Compound	Symmetry	System	Functional	Remark	Result
CoCuPt8	Cmmm, no. 65	-	DFT-r2SCAN	-	atomic volume 14.6 Å^3/atom
UCo2Ni2In	Pm	-	r2SCAN+rVV10	-	computed energy band gap 0.00 eV
Ca2PtSnO6	P21/c, no. 14	substitutional Er on the Ca site, in the growth that favours it most	r2SCAN with HSE06 band edges	further charges may be stable	defect formation energy of the +1 charge state for E_F at the valence band edge -0.88 eV; defect formation energy of the 0 charge state for E_F at the valence band edge 1.33 eV
m-hafnia	-	defect pair of substitutional La on the Hf site and substitutional C on the O site	DFT-HSE06	the host may rearrange around C_O–La_Hf(+5); C_O–La_Hf(+5) may not be converged; shallow levels aren't counted	highest thermodynamically stable charge state 5 e
ZnMoF5	P21/c, no. 14	-	r2SCAN+U	-	formation energy per atom -2.65 eV/atom
Ba2Ti2O5	P4/mmm	-	r2SCAN+DMFT at 600 K, paramagnetic	-	DMFT mass enhancement 1.37; Sommerfeld coefficient γ per formula unit from DMFT 16.5 mJ/(mol K²); equal-time local moment from DMFT 1.27 μB; local magnetic moment at long times in dynamical mean-field theory 0.20 μB; E_g (DMFT, paramagnetic) 0.0 eV
Mn2Si(P2O7)2	C2/c, no. 15	-	r2SCAN+U	-	mean Mn spin magnetic moment including the spin polarization it induces 5 μB
C6H4S4	P21/c	at 3 GPa	HSE06+D3(BJ)	-	computed energy band gap 1.87 eV
copper chromium selenophosphate	C2, no. 5	(001) face, 3 Se termination above P	r2SCAN+rVV10	-	cleavage energy 18.8 meV Å⁻²; tensile surface stress τ averaged over in-plane directions 0.0 N/m
Y2GaAs	Cmcm	-	DFT-r2SCAN	-	Fermi-level density of states 0.38 per eV per atom
RbSnSeS2	P-1, no. 2	-	r2SCAN+rVV10	-	density of states effective mass for electrons 0.75 m0; effective DOS N_c (T = 300 K) 1.6e+19 cm^-3; energy separation to the next conduction band 0.98 eV; effective mass of a hole (m*_h) 1.7 m0; valence-band density-of-states effective mass 2.2 m0; N_v at room temperature 8.4e+19 cm^-3
Ti2Fe3Sb2	R3m	at 300 K	DFT-r2SCAN	-	lattice thermal conductivity κ_L of an individual 100 nm crystallite along the a axis 6.9 W/(m K); b-axis lattice thermal conductivity of a single 100 nm grain 6.9 W/(m K); lattice thermal conductivity along the c axis within a single 100 nm grain 6.2 W/(m K)
Ba2Ag4InSn3	P-4m2, no. 115	-	DFT-r2SCAN	-	atomic volume 26.8 Å^3/atom
carbon disulphide	Pnma, no. 62	-	HSE06+D3	-	atomic volume 29.7 Å^3/atom
titanium diarsenide	Pnma, no. 62	-	DFT-r2SCAN	-	reflectivity at 450 nm 56 %; reflectivity at 550 nm 55 %; reflectivity at 633 nm 54 %; reflectivity at 650 nm 54 %
C14H8O4	P21/c, no. 14	-	r2SCAN+rVV10	-	density of states effective mass for electrons 3.6 m0; effective DOS N_c (T = 300 K) 1.7e+20 cm^-3; energy separation to the next conduction band 0.00 eV; effective mass of a hole (m*_h) 5.8 m0; valence-band density-of-states effective mass 12 m0; N_v at room temperature 1e+21 cm^-3
PdPt3Si4	Pm	-	DFT-r2SCAN	-	average interband dielectric loss factor ε″ over the 800–2500 nm band 16
NH4AgWS4	I-4	-	r2SCAN+rVV10 and r2SCAN	-	⟨ε_∞⟩ 5.03
GaBSi4P2	I-4, no. 82	-	PBEsol+D3	-	formation energy per atom -0.06 eV/atom
LaYC3	I213, no. 199	-	DFT-r2SCAN	-	partial DOS of La 5d states at E_F per eV and La atom 0.42; partial DOS of La 4f states at E_F per eV and La atom 0.11; partial DOS of Y 4d states at E_F per eV and Y atom 0.38; partial DOS of C 2p states at E_F per eV and C atom 0.20
NbPt	Pmma	(001) surface, ending in Pt over Nb	DFT-r2SCAN	-	tensile surface stress τ averaged over in-plane directions 0.9 N/m
FeCo3	Pm-3m	-	r2SCAN+DMFT at 600 K with a fixed double counting	-	sensitivity of the electrical resistivity to a factor-of-ten decrease in the assumed scattering rate 31 %; paramagnetic PF (DMFT, 600 K) 2.6 μW/(cm K²); paramagnetic DMFT electronic thermal conductivity at 600 K 38.1 W/(m K)
ZrNb7In20	Cmcm, no. 63	(112) face	DFT-r2SCAN	-	r²SCAN ΔE_ads(H) -0.31 eV; r²SCAN ΔE_ads(N) -0.57 eV; E_ads(H) − E_ads(N) (r2SCAN) 0.25 eV
Cr3FeAl4	P4/mmm, no. 123	-	DFT-HSE06	not the ground state	computed energy band gap 0.00 eV